MgCdS2 (Pna21), P on S's site / the study of a defect (r²SCAN+rVV10, along one configuration coordinate) / room-temperature width of the acceptor's emission band 0.38 eV / defect's Huang-Rhys factor 14.6